DFT results

DFT (r2SCAN) gives the (10-10) surface of NiPtIrO6 (P-31c) (ending in PtO2 (out of PtIrO4) over IrO2 (out of PtIrO4) and Ni2O4) an atom-projected moment m of the Ir atoms closest to the surface of 0.33 μ_B and an atom-projected moment m of the Ni atoms closest to the surface of 1.44 μ_B.